inverse spinel nickel aluminum oxide (Imma) was studied in r²SCAN+U, where its modulus of rigidity equals 119 GPa, its Young's modulus E equals 304 GPa, its Poisson ratio (ν) equals 0.28, its density equals 4.51 g/cm3, its K equals 226 GPa and its AU equals 0.29. Experiment gives NiAl2O4 (spinel, Fd-3m) a density of 4.52 g/cm³ (X-ray density).
Within r²SCAN with spin–orbit coupling, MnInGaO₄ (Imma) is found to have an anisotropy constant K of 0.012 MJ/m³.
The (0 1 0) face of WTiO₄ (P2₁2₁2) (9.9 Å film) was studied in HSEsol, where its E_vac − E_CBM equals 4.40 eV.
L12 TiCo₃ (Pm3̄m) (-3.6% biaxial strain in the (111) plane, other dimensions held) was studied in r²SCAN+rVV10 (remark: doubtful), where its calculated energy gap equals 0.00 eV.